Computed values

Crystal & Symmetry & Case & Method & Remark & Result \\
\hline
Ir$_{2}$HfY & P4/mmm & - & LDA & - & DOS within ~0.2 eV of E$_{F}$ 0.618 states/eV per atom; avg. Fermi velocity v$_{F}$ 3.873 10⁵ m/s \\
α-PtNa$_{2}$O$_{3}$ & C2/c & - & r2SCAN & - & closest Pt–O contact distance 2.06 Å; closest Na–O contact distance 2.24 Å \\
AlIr$_{2}$TaSr & I-4m2 & - & r2SCAN & - & 5d-projected electron count per Ta site in the occupied bands 3.9; occupied Ta 5d band centre relative to E$_{F}$ -3.09 eV; 5d-projected electron count per Ir site in the occupied bands 8.1; occupied Ir 5d band centre relative to E$_{F}$ -3.31 eV; 3p-projected electron count per Al site in the occupied bands 2.2; occupied Al 3p band centre relative to E$_{F}$ -3.77 eV \\
Ga$_{2}$CuNiZn$_{4}$ & P4/mmm & - & HSE06 & doubtful & DOS within ~0.2 eV of E$_{F}$ 0.220 states/eV per atom \\
Al$_{3}$NdBr$_{12}$ & P3$_{1}$21 & - & r2SCAN+rVV10 & 4f levels left out & theoretical band gap 3.84 eV \\
Co2NiGa & F-43m & - & PBEsol+DMFT & - & highest long-lived on-site d-electron moment in the paramagnetic (PM) phase 1.731 Bohr magnetons; max. instantaneous d moment 1.916 Bohr magnetons \\
BiSb$_{3}$Te$_{6}$ & R-3m & Br interstitial & r2SCAN+rVV10, against HSE06's band edges & - & position of the defect's donor level below E$_{CBM}$ 0.41 eV; acceptor level above the VBM 0.12 eV; depth of the defect's deepest level from the nearer band edge 0.12 eV \\
ZnCd$_{2}$SeTe$_{2}$ & I-4m2 & - & LAK & - & direction-averaged hole mass m$_{h}$ (harmonic mean) 0.241 mₑ \\
Al0.6875Ga0.3125As/In0.0625Ga0.9375As on GaAs(001) & - & - & HSE06 with spin–orbit coupling & - & CBO (In$_{0.0625}$Ga$_{0.9375}$As relative to Al$_{0.6875}$Ga$_{0.3125}$As) -0.343 eV; VBO (Al$_{0.6875}$Ga$_{0.3125}$As relative to In$_{0.0625}$Ga$_{0.9375}$As) -0.420 eV; theoretical bandgap of Al$_{0.6875}$Ga$_{0.3125}$As 1.954 eV; theoretical bandgap of In$_{0.0625}$Ga$_{0.9375}$As 1.191 eV \\
Zn$_{3}$Cs$_{2}$SiAs$_{4}$ & C222 & - & r2SCAN+rVV10 & - & energy above hull (E$_{hull}$) 0.0 meV per atom; E$_{coh}$ 2.84 eV atom⁻¹; mass per unit volume 5.21 g/cm^3 \\
ZnAuTi$_{4}$C$_{2}$ & P-6m2 & - & r2SCAN & - & DOS within ~0.4 eV of E$_{F}$ 0.630 states/eV per atom \\
TiZr$_{2}$Se$_{4}$ & C2/m & - & r2SCAN & - & elastic constant C$_{11}$ 128 GPa; elastic constant C$_{12}$ 40.7 GPa; elastic constant C$_{13}$ 50.0 GPa; elastic constant C$_{22}$ 132 GPa; elastic constant C$_{23}$ 47.1 GPa; elastic constant C$_{33}$ 121 GPa \\
Au$_{3}$Ag$_{12}$Cu & P4/mmm & - & r2SCAN & - & 3d-projected local density of states at the Fermi level per eV per copper atom 0.080; 4d-projected local density of states at the Fermi level per eV per silver atom 0.041; 5d-projected local density of states at the Fermi level per eV per gold atom 0.062 \\
Au$_{6}$RbCs$_{3}$S$_{5}$ & P31m & - & r2SCAN+rVV10 & - & V$_{zz}$ at the Cs nucleus 4.63 ×10²¹ V/m²; EFG asymmetry (Cs) 0.84; modulus of the cesium nuclear quadrupole coupling e²Qq/h 0.384 MHz; maximum cesium nuclear quadrupole resonance (NQR) frequency 0.076 MHz; V$_{zz}$ at the Rb nucleus -3.90 ×10²¹ V/m²; EFG asymmetry (Rb) 0.00 \\
Sr2RuAuN & P4/mmm & - & r2SCAN & - & V$_{zz}$ at the Sr nucleus -9.60 ×10²¹ V/m²; EFG asymmetry (Sr) 0.32; modulus of the strontium nuclear quadrupole coupling e²Qq/h 70.8 MHz; maximum strontium nuclear quadrupole resonance (NQR) frequency 11.7 MHz; V$_{zz}$ at the Ru nucleus -25.2 ×10²¹ V/m²; EFG asymmetry (Ru) 0.00 \\
Fe$_{2}$SrB$_{6}$ & Immm & - & r2SCAN with spin–orbit coupling & - & magnetic anisotropy energy density 0.44 MJ/m³; magnetocrystalline anisotropy (MCA) 0.12 meV per magnetic atom \\